Q: What does DFT-r2SCAN give for melilite-type Be2Er2GeO7 (temp. 600 K)?
A: The 50% quantile of the κL-weighted phonon frequency distribution is 51 1/cm and the 90% quantile of the κL-weighted phonon frequency distribution is 321 1/cm.